Computed values

formula	space group	method	result
Fe2SiO6	P312	r2SCAN+U	unit-cell volume 82.17 Å³; number of atoms in the cell 9
Mg2Si2P3As	C2	LDA	unit-cell volume 333.6 Å³; number of formula units Z 2; volume per atom 20.85 Å³
vysotskite (PdS)	P42/m	PET-OMATPES (a learned potential that was trained on r2SCAN), at its own relaxed structure and not DFT's	unit-cell volume 278.1 Å³; number of formula units Z 8
LuSi	P21/m	optPBE-vdW	unit-cell volume (4 atoms) 80.84 Å³
NiCo2Pt	P4/mmm	EAM (force field)	unit-cell volume 46.87 Å³; number of atoms in the cell 4
Cu2HgSiSeS3	Cm	r2SCAN	unit-cell volume 319.8 Å³; number of formula units Z 2
half-Heusler LiMgBi	-	r2SCAN+rVV10	unit-cell volume (Z = 4) 306.2 Å³
Cd2MgSeTe2	P3m1	PBE	unit-cell volume 199.8 Å³; number of formula units Z 1
CsPbIrH6	P3m1	optB88-vdW	unit-cell volume (9 atoms) 140.2 Å³; volume per atom 15.57 Å³
Li2ZnO2	P-4m2	r2SCAN	unit-cell volume 47.05 Å³; number of formula units Z 1
Sc3SiTe2	C2/m	r2SCAN	unit-cell volume (24 atoms) 574.3 Å³
MoVSe4	P-6m2	rev-vdW-DF2	unit-cell volume (Z = 1) 121.6 Å³; volume per atom 20.27 Å³